Calculated properties

Formula & Symmetry & Theory & Electron correlation contribution to the cohesive energy [eV per atom] \\
\hline
MgCN2 & R-3m & derived from AFQMC on cohesion (with the RPA's size correction) & 2.03 \\